Q: What does HSE06 give for tetragonal CaPdGa₂Sn (I4mm)?
A: The unit cell volume is 212.1 Å³ and the number of atoms in the cell is 10.

Q: What does r2SCAN give for Mo4N3 (P63/mmc)?
A: The volume of the conventional unit cell is 152.3 Å³ and the number of atoms in the cell is 14.

Q: What does PBEsol give for tetragonal TiPt₆Sn (P4/mmm)?
A: The unit-cell volume is 123.6 Å³, the number of atoms in the cell is 8 and the volume per atom is 15.45 Å³.

Task: estimate the r2SCAN result for orthorhombic ScNiSi₃ (Cmmm).
Answer: conventional cell volume (Z = 4) 301.6 Å³

Task: estimate the r2SCAN+U result for rhombohedral Fe₃CrO₆ (R32).
Answer: unit cell volume (hexagonal axes, 60 atoms) 603.0 Å³

Q: What does r2SCAN+rVV10 give for Cu2NiWS6 (P21)?
A: The unit cell volume is 1538 Å³ and the number of formula units Z is 8.

Q: What does SevenNet-0 (machine-learned potential) give for cubic Sc₂GeS₄ (Fd3̄m)?
A: The volume of the unit cell is 1270 Å³ and the number of formula units Z is 8.

Task: estimate the PBEsol result for Mg3Y4Ga (P4/mmm).
Answer: cell volume V (8 atoms) 202.1 Å³

Q: What does r2SCAN give for orthorhombic MnFePt₂ (Pmmm)?
A: The cell volume (4 atoms) is 57.16 Å³.

Q: What does HSE06 give for orthorhombic W (Cccm)?
A: The unit cell volume is 195.2 Å³, the number of atoms in the cell is 12 and the volume per atom is 16.27 Å³.

Task: estimate the r2SCAN result for D88 Zr₅Si₃.
Answer: unit cell volume 308.6 Å³ and number of atoms in the cell 16

Q: What does MACE-MPA-0+D3(BJ) (machine-learned potential) give for monoclinic MgSn₅O₆ (Cm)?
A: The conventional cell volume is 429.7 Å³ and the number of formula units Z is 2.

Q: What does LDA give for trigonal Li₄Ga₄S₃Se₅ (P3m1)?
A: The cell volume is 322.5 Å³ and the number of formula units Z is 1.

Task: estimate the PET-OMat-S (machine-learned potential) result for monoclinic Pt₄Ag (C2/m).
Answer: volume of the conventional unit cell (Z = 2) 159.3 Å³

Task: estimate the PBE result for SrEuAl8 (Cmmm).
Answer: unit-cell volume 435.1 Å³ and number of atoms in the cell 20

Task: estimate the HSE06 result for wurtzite-derived BeSiN₂.
Answer: volume of the conventional unit cell (Z = 4) 132.5 Å³

Task: estimate the r2SCAN result for tetragonal Hf₆AgAu (P4/mmm).
Answer: unit cell volume (8 atoms) 166.1 Å³

Task: estimate the vdW-DF2 result for Hf2Au (I4/mmm).
Answer: cell volume 131.6 Å³ and number of atoms in the cell 6

Task: estimate the PBE+U result for hexagonal Er₃Gd₂Si₃C (P6₃/mcm).
Answer: unit cell volume 397.4 Å³ and number of atoms in the cell 18

Q: What does vdW-DF2 give for rhombohedral ZnIn₄P₄S (R3m)?
A: The unit cell volume (hexagonal axes) is 818.8 Å³, the number of formula units Z is 3 and the volume per atom is 27.29 Å³.

Q: What does r2SCAN give for cubic Ti₄N (Pm3̄m)?
A: The cell volume V is 71.90 Å³ and the number of atoms in the cell is 5.

Task: estimate the rSCAN result for ScGa2AlN4 (Cmmm).
Answer: unit cell volume (16 atoms) 153.7 Å³

Task: estimate the r2SCAN result for Cd3Te2S (P3m1).
Answer: volume of the conventional unit cell 190.6 Å³, number of formula units Z 1 and volume per atom 31.77 Å³

Q: What does PBEsol give for orthorhombic Ga₅N₃Se₂S (Pmm2)?
A: The volume of the unit cell is 171.3 Å³ and the number of formula units Z is 1.